crystal & space group & case & functional & remark & result \\
\hline
(110) Ni$_{2}$CuSb surface & Fm$\bar{3}$m & 4.2 Å thin film & PBEsol+DMFT & - & Sommerfeld coefficient γ 13.080 mJ/(mol K²) \\
CuZn$_{2}$AlTe$_{4}$ & I$\bar{4}$2m & - & r²SCAN+rVV10 & - & vibrational entropy at 50 K 48.8 J/(mol K); vibrational entropy at 100 K 124.8 J/(mol K); vibrational entropy at 200 K 236.8 J/(mol K); vibrational entropy at 298 K 310.4 J/(mol K); vibrational entropy at 600 K 445.6 J/(mol K); vibrational entropy at 1000 K 547.2 J/(mol K) \\
amorphous Co$_{66}$B$_{20}$P$_{14}$ alloy & - & - & r²SCAN & a learned potential made the glass & vibrational contribution to the entropy at 300 K 2.81 k_B per atom; energy of zero-point motion 52.8 meV/atom \\
Zr$_{2}$SbSe$_{6}$ & C2/m & - & r²SCAN+rVV10 & - & distance to the convex hull 56 meV/atom; E$_{coh}$ per atom 4.53 eV atom⁻¹; density of states at the Fermi level 0.25 per eV per atom; bare Sommerfeld coefficient 5.31 mJ/(mol K²); mass density 5.39 g/cc; ΔH$_{f}$ (incl. SOC) -1.083 eV atom⁻¹ \\
BaAg$_{2}$MnS$_{4}$ & I222 & - & r²SCAN & - & vibrational entropy at 50 K 56.8 J/(mol K); vibrational entropy at 100 K 132.0 J/(mol K); vibrational entropy at 200 K 240.8 J/(mol K); vibrational entropy at 298 K 313.6 J/(mol K); vibrational entropy at 600 K 448.8 J/(mol K); vibrational entropy at 1000 K 549.6 J/(mol K) \\
Pd$_{3}$Cu$_{2}$Zn & P$\bar{3}$m1 & - & r²SCAN & - & distance to the convex hull 0.0 meV/atom; E$_{coh}$ per atom 3.93 eV atom⁻¹; density of states at the Fermi level 0.20 per eV per atom; bare Sommerfeld coefficient 2.82 mJ/(mol K²); mass density 10.56 g/cc \\
ZrMn$_{6}$GaSi$_{5}$ & P$\bar{6}$m2 & - & PBEsol+DMFT & - & Sommerfeld coefficient γ 106.07 mJ/(mol K²) \\
Sr$_{2}$Cu$_{5}$Ge$_{3}$ & Ibam & - & r²SCAN & - & distance to the convex hull 89 meV/atom; E$_{coh}$ per atom 3.75 eV atom⁻¹; density of states at the Fermi level 0.36 per eV per atom; bare Sommerfeld coefficient 8.6 mJ/(mol K²); mass density 6.52 g/cc \\
NiPdNbTe3 & P21/m & - & r²SCAN+rVV10 & - & distance to the convex hull 0.0 meV/atom; E$_{coh}$ per atom 4.40 eV atom⁻¹; density of states at the Fermi level 0.46 per eV per atom; bare Sommerfeld coefficient 6.48 mJ/(mol K²); mass density 7.44 g/cc; ΔH$_{f}$ (incl. SOC) -0.454 eV atom⁻¹ \\
amorphous Ni$_{55}$Ir$_{18}$Ta$_{9}$P$_{18}$ alloy & - & - & r²SCAN & a learned potential made the glass & vibrational contribution to the entropy at 300 K 3.79 k_B per atom; energy of zero-point motion 36.5 meV/atom \\
BaSrGa & C2/m & - & r²SCAN & - & distance to the convex hull 37 meV/atom; E$_{coh}$ per atom 2.54 eV atom⁻¹; density of states at the Fermi level 0.70 per eV per atom; bare Sommerfeld coefficient 4.95 mJ/(mol K²); mass density 4.03 g/cc \\
Al4AsP3 & P-43m & - & a learned potential, harmonic, on a structure that the potential relaxed and DFT didn't & - & upper-to-lower edge frequency ratio of the lowest phonon band gap (machine-learning potential, 1 if no gap) 1.03; E$_{ZP}$ (ML potential) 54.9 meV/atom; S$_{vib}$ (298 K, MLIP) 173.6 J/(mol K) \\
WN & Pm$\bar{3}$m & - & r²SCAN & - & molar heat capacity at constant volume at 50 K 8.0 J/(mol K); molar heat capacity at constant volume at 100 K 18.6 J/(mol K); molar heat capacity at constant volume at 200 K 30.2 J/(mol K); molar heat capacity at constant volume at 298 K 37.4 J/(mol K); molar heat capacity at constant volume at 600 K 45.8 J/(mol K); molar heat capacity at constant volume at 1000 K 48.4 J/(mol K) \\
MnCo$_{2}$Ni$_{9}$ & P4/mmm & - & r²SCAN & - & distance to the convex hull 15 meV/atom; E$_{coh}$ per atom 4.61 eV atom⁻¹; density of states at the Fermi level 0.99 per eV per atom; bare Sommerfeld coefficient 27.8 mJ/(mol K²); mass density 8.95 g/cc \\
crystalline Pt$_{2}$Al$_{3}$ & - & - & r²SCAN & - & ΔV/V on formation from the elements 1.74 %; energy of formation ΔE$_{f}$ -525 kJ/mol; energy above competing phases -28.5 kJ/mol \\
Ba$_{3}$PtAl$_{10}$O$_{20}$ & C2/m & - & r²SCAN & - & vibrational entropy at 50 K 37 J/(mol K); vibrational entropy at 100 K 136 J/(mol K); vibrational entropy at 200 K 354 J/(mol K); vibrational entropy at 298 K 558 J/(mol K); vibrational entropy at 600 K 1034 J/(mol K); vibrational entropy at 1000 K 1438 J/(mol K) \\
K$_{2}$Ba$_{3}$Mg$_{2}$H$_{12}$ & R$\bar{3}$m & - & a learned potential, harmonic, on a structure that the potential relaxed and DFT didn't & - & upper-to-lower edge frequency ratio of the lowest phonon band gap (machine-learning potential, 1 if no gap) 1.27; E$_{ZP}$ (ML potential) 104.0 meV/atom; S$_{vib}$ (298 K, MLIP) 336 J/(mol K) \\
KEuPd$_{2}$F$_{8}$ & I422 & - & r²SCAN & - & distance to the convex hull 29 meV/atom; E$_{coh}$ per atom 4.06 eV atom⁻¹; density of states at the Fermi level 0.71 per eV per atom; bare Sommerfeld coefficient 20.0 mJ/(mol K²); mass density 5.19 g/cc \\
Mg$_{3}$Pt$_{2}$Sn$_{2}$ & P6$_{3}$/mmc & - & r²SCAN & - & distance to the convex hull 68 meV/atom; E$_{coh}$ per atom 3.89 eV atom⁻¹; density of states at the Fermi level 0.29 per eV per atom; bare Sommerfeld coefficient 4.83 mJ/(mol K²); mass density 8.28 g/cc; ΔH$_{f}$ (incl. SOC) -0.584 eV atom⁻¹ \\
MnFe$_{4}$Pt$_{15}$ & P4/mmm & - & r²SCAN & - & distance to the convex hull 2 meV/atom; E$_{coh}$ per atom 5.70 eV atom⁻¹; density of states at the Fermi level 0.76 per eV per atom; bare Sommerfeld coefficient 36.0 mJ/(mol K²); mass density 18.08 g/cc; ΔH$_{f}$ (incl. SOC) -0.321 eV atom⁻¹ \\
Y3Al & Pm-3m & - & r²SCAN & - & distance to the convex hull 64 meV/atom; E$_{coh}$ per atom 4.18 eV atom⁻¹; density of states at the Fermi level 0.79 per eV per atom; bare Sommerfeld coefficient 7.40 mJ/(mol K²); mass density 4.43 g/cc \\
Sm3Ga2 & I4/mcm & - & r²SCAN & - & density of states at the Fermi level 0.44 per eV per atom; bare Sommerfeld coefficient 5.15 mJ/(mol K²); mass density 7.37 g/cc \\
La$_{2}$Ge$_{2}$Bi & Cmmm & - & r²SCAN+rVV10 & - & distance to the convex hull 56 meV/atom; E$_{coh}$ per atom 4.76 eV atom⁻¹; density of states at the Fermi level 0.38 per eV per atom; bare Sommerfeld coefficient 4.45 mJ/(mol K²); mass density 7.78 g/cc; ΔH$_{f}$ (incl. SOC) -0.931 eV atom⁻¹ \\
SrS2 & I4/mcm & - & r²SCAN & - & molar heat capacity at constant volume at 50 K 20.4 J/(mol K); molar heat capacity at constant volume at 100 K 45.6 J/(mol K); molar heat capacity at constant volume at 200 K 63.3 J/(mol K); molar heat capacity at constant volume at 298 K 68.7 J/(mol K); molar heat capacity at constant volume at 600 K 73.2 J/(mol K); molar heat capacity at constant volume at 1000 K 74.1 J/(mol K) \\